According to DFT-PBE, Ba<sub>3</sub>YB<sub>3</sub>N<sub>6</sub> [#166] has a volume of the unit cell (hexagonal axes, 39 atoms) of 702.8 Å³. At the DFT-r2SCAN level, the cesium scandium indium fluoride Cs2ScInF6 [#225] shows a unit cell volume (Z = 4) of 808.8 Å³. According to r²SCAN+U, Ba<sub>3</sub>Mo<sub>2</sub>O<sub>9</sub> (barium molybdenum oxide) [#167] has a unit cell volume (hexagonal axes) of 1240 Å³ and a number of atoms in the cell of 84. According to r²SCAN+rVV10, LiInBr<sub>4</sub> (lithium indium bromide) [#112] has a cell volume of 374.0 Å³ and a number of atoms in the cell of 12. At the r²SCAN+rVV10 level, LiSn2As3 [Cc] shows a conventional cell volume of 634.3 Å³ and a number of atoms in the cell of 24. According to PET-OMat-S (machine-learned potential), BaMnRhAs2 [I-4m2] has a unit-cell volume (10 atoms) of 216.6 Å³. According to rigid-ion Morse (force field), ZnGeO3 [C2/m] has a cell volume (20 atoms) of 211.1 Å³. At the PBE0+SOC level, Pb<sub>6</sub>SnSe<sub>7</sub> (lead tin selenide) [#139] shows a volume of the unit cell (Z = 2) of 809.9 Å³. According to PBE+D3(BJ), ZrSn<sub>3</sub>S<sub>4</sub>Se<sub>4</sub> [#156] has a unit cell volume of 285.6 Å³, a number of formula units Z of 1 and a volume per atom of 23.80 Å³. At the OFR2 level, Y<sub>6</sub>Ge<sub>3</sub>Se<sub>2</sub>S [#12] shows a cell volume (24 atoms) of 571.2 Å³ and a volume per atom of 23.80 Å³. At the r²SCAN+rVV10 level, L21 Ru<sub>2</sub>TiSi shows a cell volume of 210.4 Å³, a number of formula units Z of 4 and a volume per atom of 13.15 Å³. According to DFT-r2SCAN, Ca10(PO4)6Se [P-3] has a volume of the conventional unit cell of 533.4 Å³ and a number of formula units Z of 1. At the MACE-MPA-0 (machine-learned potential) level, the Ir-Co compound Ir<sub>7</sub>Co [#139] shows a cell volume (16 atoms) of 225.5 Å³. At the rev-vdW-DF2 level, TaNb<sub>2</sub>WTe<sub>8</sub> (tantalum niobium tungsten telluride) [#187] shows a unit-cell volume of 317.0 Å³ and a number of atoms in the cell of 12. At the DFT-r2SCAN level, Hf<sub>2</sub>Fe<sub>2</sub>Ir<sub>2</sub>ZnAl [#115] shows a unit cell volume (Z = 1) of 120.7 Å³ and a volume per atom of 15.09 Å³. At the DFT-PBEsol level, CdZnSe2 [P3m1] shows a unit cell volume (8 atoms) of 200.8 Å³. According to DFT-r2SCAN, Cs<sub>3</sub>Cd<sub>2</sub>PbF<sub>9</sub> (cesium cadmium lead fluoride) [#164] has a cell volume V (15 atoms) of 291.5 Å³. According to DFT-r2SCAN, TaVO<sub>5</sub> (tantalum vanadium oxide) [#65] has a volume of the unit cell of 478.5 Å³ and a number of atoms in the cell of 28. According to DFT-r2SCAN, LaLuS<sub>3</sub> (lanthanum lutetium sulfide) [#63] has a cell volume V (20 atoms) of 472.8 Å³. According to DFT (LDA), Fe<sub>3</sub>Ge (iron germanide) [#221] has a cell volume V of 44.71 Å³ and a number of atoms in the cell of 4. At the DFT (LDA) level, manganese sulfide [#119] shows a unit cell volume (Z = 2) of 69.93 Å³. At the WC level, Ca<sub>2</sub>La<sub>4</sub>Sn<sub>2</sub>ON [#139] shows a cell volume of 493.9 Å³, a number of atoms in the cell of 20 and a volume per atom of 24.69 Å³. According to r²SCAN+U, NiMn(SeO4)2 [P-3m1] has a volume of the conventional unit cell (Z = 1) of 154.2 Å³. At the r²SCAN+rVV10 level, BaSb<sub>2</sub> (barium antimonide) [#11] shows a cell volume V of 212.2 Å³ and a number of atoms in the cell of 6. At the DFT-r2SCAN level, the La-Ir-Al compound LaIrAl<sub>2</sub> [#63] shows a cell volume V of 334.5 Å³, a number of atoms in the cell of 16 and a volume per atom of 20.91 Å³. According to PET-OMat-S (machine-learned potential), La<sub>2</sub>CoSi (lanthanum cobalt silicide) [#160] has a conventional cell volume (hexagonal axes, Z = 3) of 340.0 Å³ and a volume per atom of 28.33 Å³. At the DFT-r2SCAN level, SnIrSe (tin iridium selenide) [#61] shows a cell volume (Z = 8) of 481.9 Å³ and a volume per atom of 20.08 Å³. According to DFT-r2SCAN, BiNb<sub>3</sub>O<sub>10</sub> (bismuth niobium oxide) [#70] has a unit cell volume of 1531 Å³ and a number of atoms in the cell of 112. At the SCAN level, KTlHfF<sub>6</sub> (potassium thallium hafnium fluoride) [#149] shows a unit cell volume of 173.2 Å³ and a number of formula units Z of 1. At the DFT-r2SCAN level, the Li-Ni-In compound Li<sub>2</sub>NiIn [#216] shows a unit cell volume (Z = 4) of 233.9 Å³. According to DFT-PBEsol, the Ti-Co-Ni compound TiCo<sub>5</sub>Ni<sub>4</sub> [#123] has a unit cell volume (Z = 1) of 109.2 Å³. At the PET-OMAD-S (machine-learned potential) level, copper germanium telluride [#44] shows a unit cell volume (12 atoms) of 316.6 Å³.